Cu4SnBi intermetallic (space group #216) by HSE06 → unit cell volume (Z = 4) 400.8 Å³, volume per atom 16.70 Å³
InCuO (space group P4322) by PBEsol → volume of the conventional unit cell (Z = 4) 213.3 Å³